[r2SCAN+U] CeVSbO6 (P-31c, #163): in-plane (ab) hole effective mass = 4.3 mₑ, m*h,∥c = 3.4 mₑ
[r2SCAN+rVV10] anti-Ruddlesden-Popper Ca4Sb2O: in-plane (ab) hole effective mass = 0.41 mₑ, m*h,∥c = 0.65 mₑ
[r2SCAN+rVV10] C13H12AlCl3N2 (P-1, #2): effective hole mass along a direction 5° from the a axis = 10 mₑ, effective hole mass at 7 degrees from the direction perpendicular to the a–c plane = 25 mₑ
[r2SCAN+U+rVV10] Tl2VI4Cl2 (C2/m): effective hole mass parallel to b = 0.89 mₑ, hole mass mh at 25 degrees from [101] = 1.3 mₑ, hole mass mh at 12 degrees from [10−1] = 2.6 mₑ